We ran DFT (r2SCAN) on Ti₅CN₄ (R-3m, rhombohedral) and found that its energy given off on taking up solid Ni is 0.00 eV per Ni atom and its mass that the first step takes up as Ni is 0.0 %.